First-principles data

Sr3YNi2O8 (space group Amm2) was studied in r2SCAN+U, where its nearest neighbours (Ni–O) equals 1.89 Å, its nearest neighbours (Y–O) equals 2.33 Å and its nearest neighbours (Sr–O) equals 2.41 Å.
Ti11Co4Al9 (space group Cmmm) was studied in DFT-r2SCAN, where its nearest neighbours (Ti–Co) equals 2.45 Å, its nearest neighbours (Co–Al) equals 2.61 Å and its nearest neighbours (Ti–Al) equals 2.74 Å.
Within DFT-r2SCAN, Y4RhBi (space group P21/m) is found to have a nearest neighbours (Y–Rh) of 2.66 Å and a nearest neighbours (Y–Bi) of 3.18 Å.
Within DFT-r2SCAN, Zr5Mn (space group P4/mmm) is found to have a nearest neighbours (Zr–Mn) of 2.95 Å and a nearest neighbours (Zr–Zr) of 3.18 Å.
K3BiF6 (space group P2_1/c) was studied in DFT-r2SCAN, where its nearest neighbours (Bi–F) equals 2.26 Å and its nearest neighbours (K–F) equals 2.56 Å.
Ca3Ag11 (space group Immm) was studied in DFT-r2SCAN, where its nearest neighbours (Ag–Ag) equals 2.73 Å and its nearest neighbours (Ca–Ag) equals 3.17 Å.
RaB2H6 (space group R3m) was studied in r2SCAN+rVV10, where its nearest neighbours (B–H) equals 1.23 Å and its nearest neighbours (Ra–H) equals 2.84 Å.
ordered Mg0.5Zn0.5S (space group I-42d) was studied in DFT-r2SCAN, where its nearest neighbours (Zn–S) equals 2.35 Å and its nearest neighbours (Mg–S) equals 2.44 Å.
Within DFT-r2SCAN, YPt5Ga2 (space group Immm) is found to have a nearest neighbours (Pt–Ga) of 2.41 Å and a nearest neighbours (Y–Ga) of 3.17 Å.
Within DFT-r2SCAN, dinickel germanide (space group P6_3/mmc) is found to have a nearest neighbours (Ni–Ge) of 2.30 Å and a nearest neighbours (Ni–Ni) of 2.52 Å.
InTiVCl6 (space group C2/c) was studied in r2SCAN+U+rVV10, where its nearest neighbours (Ti–Cl) equals 2.43 Å, its nearest neighbours (V–Cl) equals 2.48 Å and its nearest neighbours (In–Cl) equals 3.09 Å.
Ta2Ni7 (space group C2/m) was studied in DFT-r2SCAN, where its nearest neighbours (Ni–Ni) equals 2.26 Å and its nearest neighbours (Ta–Ni) equals 2.63 Å.
Ca2O(OH)2 (space group P-3m1) was studied in r2SCAN+rVV10, where its nearest neighbours (O–H) equals 0.96 Å and its nearest neighbours (Ca–O) equals 2.32 Å.
Within DFT-r2SCAN, Mg3Rh2Ga7 (space group C2/c) is found to have a nearest neighbours (Rh–Ga) of 2.45 Å and a nearest neighbours (Mg–Rh) of 2.67 Å.
Within DFT-r2SCAN, TiIrAu (space group Cmcm) is found to have a nearest neighbours (Ti–Ir) of 2.64 Å and a nearest neighbours (Au–Au) of 2.74 Å.
Within r2SCAN+rVV10, Rb3KCe2Se6 (space group C2/m) is found to have a nearest neighbours (Ce–Se) of 2.69 Å, a nearest neighbours (K–Se) of 3.21 Å and a nearest neighbours (Rb–Se) of 3.30 Å.
Within DFT-r2SCAN, RbIrS2 (space group R3m) is found to have a nearest neighbours (Ir–S) of 2.41 Å and a nearest neighbours (Rb–S) of 3.20 Å.
Zr3ZnN (space group Pm-3m) was studied in DFT-r2SCAN, where its nearest neighbours (Zr–N) equals 2.22 Å and its nearest neighbours (Zr–Zn) equals 3.14 Å.
Within r2SCAN+rVV10, Ba2PdAg3Sb4 (space group P-4m2) is found to have a nearest neighbours (Ag–Sb) of 2.73 Å, a nearest neighbours (Pd–Sb) of 2.77 Å and a nearest neighbours (Ba–Pd) of 3.62 Å.
La6SbP2S3 (space group C2/m) was studied in r2SCAN+rVV10, where its nearest neighbours (La–S) equals 2.93 Å, its nearest neighbours (La–P) equals 2.97 Å and its nearest neighbours (La–Sb) equals 3.12 Å.
Within DFT-r2SCAN, Fe3Ni2Ir (space group Cmmm) is found to have a nearest neighbours (Fe–Ni) of 2.49 Å and a nearest neighbours (Ni–Ir) of 2.53 Å.
Within DFT-r2SCAN, SrY5In3 (space group P6_3/mcm) is found to have a nearest neighbours (Y–In) of 3.08 Å, a nearest neighbours (Sr–Sr) of 3.45 Å and a nearest neighbours (Y–Y) of 3.45 Å.
Within r2SCAN+rVV10, LaSnSb2 (space group P4/mmm) is found to have a nearest neighbours (La–Sb) of 3.34 Å and a nearest neighbours (Sn–Sb) of 3.34 Å.
Within DFT-r2SCAN, Sc2RuZn (space group P4/mmm) is found to have a nearest neighbours (Sc–Ru) of 2.77 Å and a nearest neighbours (Sc–Zn) of 2.90 Å.